DFT results

Crystal, Symmetry, System, Functional, Remark, Result
K2RuONI5, Pnma, "vacancy-mediated potassium self-diffusion, ion charge: 1, path: the easiest", r2SCAN+rVV10 on a learned potential's paths, -, E_m 0.62 eV
α-ZnP2, P43212, "Zn migration by the vacancy mechanism, charge: 2, path: the easiest", HSE06 on a learned potential's paths, -, E_m 1.19 eV
Si3N4, P63/m, "Zn migration by the interstitial mechanism, β-phase, charge +2", r2SCAN meta-GGA, "The lowest form's or the saddle's largest moves, in the smaller cell and then in HSE06, add up to over 0.8 Å, so HSE06's value is less sure", energy barrier for migration along [0 0 1] 0.03 eV
Ba2ZrTiO6, Fm-3m, "Ba_i migration, ion charge: 2, path: the easiest", r2SCAN on a learned potential's paths, -, E_m 0.34 eV
Si, -, "Pd_i migration, charge state 0", r2SCAN meta-GGA, -, ΔE_m for three-dimensional migration 0.16 eV
GaN, -, "Ni_i migration, charge state 0", CCSD(T) embedded in RPA+, this method missed its lab check, E_m in the (0 0 1) plane 0.90 eV
CdTe, F-43m, "Ge migration by the interstitial mechanism, zinc-blende, charge +2", HSE06 hybrid DFT, -, ΔE_m for 3D migration 0.98 eV
diamond-cubic C, -, "Ni_i migration, charge state 0", RPA+ on HSE06's orbitals, -, ΔE_m for three-dimensional migration 0.41 eV
orthorhombic LaLuO3, -, "vacancy-mediated oxygen self-diffusion, ion charge: -2, path: the easiest", r2SCAN on a learned potential's paths, -, E_m 0.52 eV
hcp Ti, -, H_i migration, r2SCAN meta-GGA, -, ΔE_m for 3D migration 0.55 eV
Ge, -, "H_i migration, charge state -1", HSE06 hybrid DFT, -, ΔE_m for three-dimensional migration 0.64 eV
orthorhombic NiSi, -, vacancy-mediated tungsten diffusion on the nickel sublattice, r2SCAN meta-GGA, -, energy barrier for migration along [0 1 0] 2.19 eV; highest transition state energy for dopant hopping 2.19 eV; upper limit on E_mig for 3D diffusion 2.60 eV